First-principles data

r2SCAN+rVV10 shifted to the HSE06 gap gives K2SrCdBiSb (Pmc21) a n_∞ of 3.25, an electronic dielectric constant of 10.6, a refractive index n (λ = 589 nm) of 3.85, a Δn (long-wavelength limit) of 0.271, an optical birefringence at 589 nm of 0.338 and a direct absorption edge (α = 1 μm⁻¹) of 0.63 eV.

DFT (r2SCAN) gives Mg₂IrZn₂ intermetallic (C2/c, No. 15) an average net Bader charge per Mg atom of 1.55 e, an average net Bader charge per Ir atom of -2.42 e and an average net Bader charge per Zn atom of -0.34 e.

DFT (r2SCAN) predicts that CuBS₂ (P6₃/m, No. 176) has a ρ of 2.93 g/cm3, an energy relative to competing phases of 67 meV per atom and a cohesive energy per atom of 4.38 eV atom⁻¹.

r2SCAN+U predicts that the strontium titanium molybdenum oxide Sr₂TiMoO₆ (C2/m, No. 12) has a m_h* (⊥ bc plane) of 3.0 m₀, a hole eff. mass (b direction) of 4.8 m₀ and a hole effective mass along c of 7.5 m₀.

r2SCAN+rVV10 gives rhombohedral Sb₂TeSe₂(0001) covered by orthorhombic ZrGeTe₄(010) a separation work of 0.20 J/m² and a minimum distance across the interface d_min of 3.54 Å.

r2SCAN+rVV10 shifted to the HSE06 gap gives CaBr₂·H₂O (Pnma, No. 62) a n_∞ of 1.83, an electronic dielectric constant of 3.36, a refractive index n (λ = 589 nm) of 1.87, a Δn (long-wavelength limit) of 0.032, an optical birefringence at 589 nm of 0.032 and a V-number of 35.

DFT (r2SCAN) predicts that the barium samarium scandium oxide BaSm₂Sc₂O₇ (P4₂/mnm, No. 136) has an EFG V_zz (Ba) of -11.8 ×10²¹ V/m², a barium electric field gradient (EFG) asymmetry parameter of 0.54, a magnitude of the Ba quadrupole coupling constant of 67.3 MHz, a highest NQR transition frequency for Ba of 35.2 MHz, an EFG V_zz (Sc) of 2.48 ×10²¹ V/m² and a scandium electric field gradient (EFG) asymmetry parameter of 0.33.

r2SCAN+rVV10 gives trigonal SrZn₂P₂(0001) covered by cubic TiN(100) a minimum distance across the interface d_min of 2.21 Å and an interface dipole of -1.07 eV.

DFT (r2SCAN) predicts that the calcium aluminum silicide Ca₃Al₂Si₄ (C2/m, No. 12) (remark: metallic, and in good metals electrons carry most of the heat) has a B/G of 1.47, a compressional wave velocity of 6.77 km/s, a speed of sound (transverse waves) of 4.05 km/s, an average sound speed v_avg of 4.48 km/s, a Debye temperature T_D of 481 K and a glass limit of κ_lat of 1.1 W m⁻¹ K⁻¹.

DFT (r2SCAN) predicts that the magnesium nickel oxide MgNi₂O₃ (I4/mmm, No. 139) has a ΔE_f of -1.77 eV atom⁻¹.

DFT (r2SCAN) gives K2BaNb2O7 (I4/mmm) a conduction-band effective mass parallel to the ab plane of 0.32 m₀.

As measured, NaF (Fm-3m) has a zone-centre TO phonon of 239 cm⁻¹ (table mostly at 300 K). RPBE predicts that B1 NaF has a ν_TO(Γ) of 197 1/cm.

DFT (PBEsol) gives MoCu₂ intermetallic (I4/mmm, No. 139) a lowest optical phonon frequency at Γ (imaginary shown as negative) of 156.1 1/cm.

DFT (r2SCAN) predicts that the strontium scandium iridium oxide SrScIrO₆ (P312, No. 149) has a one-dimensional rms displacement of Sr atoms at 298 K of 0.097 Å, a one-dimensional rms displacement of Sc atoms at 298 K of 0.093 Å, a one-dimensional rms displacement of Ir atoms at 298 K of 0.078 Å and a one-dimensional rms displacement of O atoms at 298 K of 0.105 Å.

r2SCAN with HSE06 band edges gives sulvanite Cu₃NbS₄ a p-type doping limit above the VBM of -0.11 eV and an n-type doping limit below the CBM of 0.65 eV.

r2SCAN+rVV10 predicts that the yttrium bismuth selenide YBiSe₃ (R3m, No. 160) has a volume of 28.6 Å^3/atom.

r2SCAN+rVV10 gives La4GeTeSe2 (P2/m) a N(E_F) with SOC of 0.40 per eV per atom.

DFT (r2SCAN) predicts that YIrSn₂ intermetallic (Cmcm, No. 63) has a real relative permittivity (n² − k²) at 633 nm of 2.4 and an optical dielectric constant (imaginary part, 633 nm) of 21.

r2SCAN+rVV10 predicts that C₁₄H₁₂Cl₂CuN₄S₂ (P2₁, No. 4) has a Cu 3d electron count per atom (filled states) of 9.3, a band center ε_3d − E_VBM of occupied Cu states of -2.70 eV, a C 2p electron count per atom (filled states) of 2.7, a band center ε_2p − E_VBM of occupied C states of -5.09 eV, a N 2p electron count per atom (filled states) of 3.9 and a band center ε_2p − E_VBM of occupied N states of -5.68 eV.

r2SCAN+rVV10 with HSE06 band edges predicts that a PdS₂/SnSe₂ heterobilayer has a conduction band offset of PdS₂ with respect to SnSe₂ of 1.060 eV.

DFT (r2SCAN) gives YZn₄Ga₃ intermetallic (P4/mmm, No. 123) an EFG V_zz (Y) of 3.50 ×10²¹ V/m², an yttrium electric field gradient (EFG) asymmetry parameter of 0.00, an EFG V_zz (Zn) of -1.34 ×10²¹ V/m², a zinc electric field gradient (EFG) asymmetry parameter of 0.31, a magnitude of the Zn quadrupole coupling constant of 3.95 MHz and a highest NQR transition frequency for Zn of 1.16 MHz.

r2SCAN+rVV10 predicts that Ba₂Ca₂BiSbS (I4mm, No. 107) has a ΔE_hull of 0.0 meV per atom, a cohesive energy per atom of 4.07 eV atom⁻¹, a ρ of 4.80 g/cm3 and a formation energy with SOC of -1.594 eV atom⁻¹.

hybrid DFT (HSE06) gives the strontium erbium oxide SrEr₂O₄ (Pnma, No. 62) (remark: 4f levels left out) a calculated minimum direct band gap of 5.33 eV.

r2SCAN+U gives the lanthanum cobalt fluoride LaCoF₇ (P2₁/c, No. 14) a spacing between the uppermost valence band and the next one of like spin of 0.00 eV.

DFT (LDA) gives the gold thallium bismuth chloride Au₂TlBiCl₆ (R3̄, No. 148) a calculated energy gap of 1.99 eV.

r2SCAN with HSE06 band edges gives Mg3N2 (Ia-3) a p-type doping limit above the VBM of 0.75 eV and an n-type doping limit below the CBM of -1.39 eV.

DFT (r2SCAN) gives the (101) facet of praseodymium bismuth oxide Pr₂BiO₂ (I4/mmm, No. 139) (outermost layer a half-occupied layer of Bi, subsurface O) a direction-averaged surface stress (tensile positive) of 0.5 N/m.

r2SCAN+rVV10 gives the potassium promethium bismuth selenide K₃PmBi₂Se₆ (C2/m, No. 12) (remark: 4f levels left out) a ΔE_hull of 0.0 meV per atom, a ρ of 5.32 g/cm3 and a formation energy with SOC of -1.255 eV atom⁻¹.

DFT (r2SCAN) gives the palladium zirconium silicide Pd₂ZrSi (Cmcm, No. 63) a magnitude of the Zr quadrupole coupling constant of 15.8 MHz, a highest NQR transition frequency for Zr of 4.59 MHz, an EFG V_zz (Si) of -0.90 ×10²¹ V/m² and a silicon electric field gradient (EFG) asymmetry parameter of 0.94.

r2SCAN with HSE06 band edges predicts that N_Al in Al₁₇O₂₁N₃ (P1, No. 1) (site 1a at 0.74 0.37 0.51, in the growth that favours it most) (remark: further charges may be stable) has a defect formation energy E^f for a mid-gap Fermi level of 6.85 eV.

DFT (r2SCAN) gives the iridium platinum boride IrPt₂B₂ (C2/m, No. 12) a ρ of 16.5 g/cm3.

DFT (r2SCAN) gives Rb2Hg(CO3)2 (C2/m) a ΔE_hull of 15 meV per atom, a cohesive energy per atom of 4.61 eV atom⁻¹, a ρ of 4.55 g/cm3 and a formation energy with SOC of -1.491 eV atom⁻¹.